According to MS2, Al7P6Sb [No. 8] (under 2 GPa pressure) has an orientationally averaged effective hole mass (harmonic average) of 0.367 m_0.
At the N12 level, SrZnOTe [No. 186] shows an orientationally averaged effective hole mass (harmonic average) of 0.318 m_0.
According to r²SCAN+rVV10, ScGa2AlN4 [Pm] (remark: doubtful) has an orientationally averaged effective hole mass (harmonic average) of 0.649 m_0.
According to mBJ, rh-In2O3 (ε_[1-100] = -4.5%, uniaxial) (remark: doubtful) has an orientationally averaged effective hole mass (harmonic average) of 1.633 m_0.
According to mBEEF, Mg2Hf2GeO8 [C2] (remark: doubtful) has an orientationally averaged effective hole mass (harmonic average) of 2.209 m_0.
At the DFT (PBEsol) level, RbMg4Sb3 [P4/mmm] (+0.5% uniaxial strain along [001]) shows an orientationally averaged effective hole mass (harmonic average) of 0.528 m_0, an elastic strain energy of 0.071 meV per atom and a uniaxial normal stress (compression negative) of 0.150 GPa.
At the DFT (LDA) level, R-Nb2O5 [C2/m] (-0.75% biaxial strain in the (100) plane) shows an orientationally averaged effective hole mass (harmonic average) of 1.867 m_0.
At the DFT (PBEsol) level, PbZn3SSe3 [No. 156] shows an orientationally averaged effective hole mass (harmonic average) of 0.482 m_0.
According to r²SCAN+D4, LiH3O2 [C2/m] (-1.5% biaxial strain in the (001) plane) has an orientationally averaged effective hole mass (harmonic average) of 3.264 m_0.
At the DFT (PBEsol) level, BeCd3Te3S [No. 160] (remark: doubtful) shows an orientationally averaged effective hole mass (harmonic average) of 0.384 m_0.
At the DFT (PBEsol) level, HgBiSbF8 [No. 8] shows an orientationally averaged effective hole mass (harmonic average) of 2.065 m_0 and a maximum zone-centre vibrational frequency of the computational cell of 523.5 cm⁻¹.
According to DFT (PBEsol), Ga2Al8P4Sb5As [No. 5] ((001)-plane biaxial strain: +2%, cell clamped out of plane) has an orientationally averaged effective hole mass (harmonic average) of 0.178 m_0, an elastic strain energy of 8.558 meV per atom and an average in-plane stress (σxx + σyy)/2 (tensile > 0) of 2.704 GPa.
At the DFT (PBEsol) level, C4H7BrINS2 [Cc] shows an orientationally averaged effective hole mass (harmonic average) of 2.489 m_0.
At the HLE17 level, BaNiF6 [No. 148] (remark: doubtful) shows an orientationally averaged effective hole mass (harmonic average) of 6.622 m_0.
At the DFT (r2SCAN) level, SrCa5Te6 [C2/m] shows an orientationally averaged effective hole mass (harmonic average) of 0.355 m_0.
At the vdW-DF-C09 level, KLiCrO4 [No. 82] ((001)-plane biaxial strain: +2%, cell clamped out of plane) (remark: doubtful) shows an orientationally averaged effective hole mass (harmonic average) of 6.055 m_0.
According to DFT (PBEsol), Na3PO4 [No. 62] (remark: doubtful) has an orientationally averaged effective hole mass (harmonic average) of 7.136 m_0.
According to DFT (PBEsol), Cd2InTaO6 [R3] has an orientationally averaged effective hole mass (harmonic average) of 3.100 m_0.
At the DFT (PBEsol) level, CsPbInBr5Cl [No. 1] (under 3 GPa pressure) shows an orientationally averaged effective hole mass (harmonic average) of 1.287 m_0.
According to DFT (PBEsol), SnPb4S2Te3 [No. 8] (remark: doubtful: the gap is so narrow that the bands may be inverted) has an orientationally averaged effective hole mass (harmonic average) of 0.110 m_0.
According to DFT (PBEsol), LaY3O6 [No. 8] has an orientationally averaged effective hole mass (harmonic average) of 1.053 m_0, a Voigt–Reuss–Hill shear modulus of 44.12 GPa, a Young's modulus E in the Hill approximation of 119.7 GPa, a ΔH_mix relative to La2O3 (P-3m1) and Y2O3 (P-3m1) of 16.60 meV per atom, a Hill-averaged Poisson ratio of 0.356 and a speed of sound (longitudinal, polycrystalline) of 5.753 km/s.
According to r²SCAN+rVV10, SnS [P21/m] (on the lattice of SnSe) has an orientationally averaged effective hole mass (harmonic average) of 0.295 m_0. Experiment gives unstrained SnS (orthorhombic, Pnma) a hole mass of 0.95 m_e (density-of-states).
According to r²SCAN+D3(BJ)-ATM, Zr2S3Se [No. 12] has an orientationally averaged effective hole mass (harmonic average) of 0.361 m_0.
According to DFT (r2SCAN), CsK3Sc2In2O8 [No. 12] has an orientationally averaged effective hole mass (harmonic average) of 1.151 m_0 and a ΔH_mix relative to K2ScInO4 (P2/m) and Cs2ScInO4 (P2/m) of 21.70 meV per atom.